Calculated properties

Formula	Symmetry	Method	Calculated bandgap [eV]
BaSrAg2O4	I4/mmm	HSE06	0.00
K2Ge(PO4)2	P-3	r²SCAN+rVV10	5.21